{"formula": "monoclinic Sc-Pd compound Sc3Pd7", "sg": "C2/m, monoclinic", "xc": "r²SCAN", "unit cell volume [Å³]": 321.2, "number of formula units Z": 2}
{"formula": "orthorhombic lanthanum niobium oxide La3NbO7", "sg": "Pnma, orthorhombic", "xc": "r²SCAN", "unit cell volume [Å³]": 666.2, "number of atoms in the cell": 44, "volume per atom [Å³]": 15.14}
{"formula": "monoclinic Li3BiSe3S", "sg": "Cm, monoclinic", "xc": "GGA-PBEsol", "unit cell volume [Å³]": 388.3, "number of atoms in the cell": 16, "volume per atom [Å³]": 24.27}
{"formula": "Ta6C5", "sg": "C2/m", "xc": "r²SCAN", "unit cell volume (Z = 2) [Å³]": 263.3}
{"formula": "monoclinic nickel germanide NiGe2", "sg": "C2/m, monoclinic", "xc": "GGA-PBEsol", "unit cell volume (12 atoms) [Å³]": 177.6}
{"formula": "monoclinic lithium iron oxide Li3Fe2O5", "sg": "C2/m, monoclinic", "xc": "r2SCAN+U", "unit cell volume [Å³]": 171.8, "number of atoms in the cell": 20}
{"formula": "tetragonal Cr-Co-Pd compound Cr2CoPd9", "sg": "P4/mmm, tetragonal", "xc": "r²SCAN", "unit cell volume (12 atoms) [Å³]": 175.1}
{"formula": "Sr2MoO5", "sg": "C2", "xc": "HSE", "unit cell volume [Å³]": 279.0, "number of formula units Z": 2}